DFT results

MgCoZn [P4122] by r²SCAN -> bulk modulus 95 GPa
Sn$_2$Ni$_4$Sr [I4/mcm] by r²SCAN -> bulk modulus 111 GPa
TiN by vdW-DF2 -> bulk modulus 246 GPa [experimental value: bulk modulus = 292 GPa]
MgCs$_2$Se$_2$ [Ibam] by r2SCAN+rVV10 -> bulk modulus 22 GPa
Al$_4$Zr$_2$C$_5$ [R$\bar{3}$m] by r²SCAN -> bulk modulus 193 GPa
jacobsite (Fe$_2$MnO$_4$) by r2SCAN+U -> bulk modulus 172 GPa [experimental value: bulk modulus = 185 GPa (spinel)]
ZnY$_6$S$_5$ [C2/m] by r²SCAN -> bulk modulus 85 GPa
CuRhTa$_2$ [P4/mmm] by PET-OMat-S (machine-learned potential) -> bulk modulus 190 GPa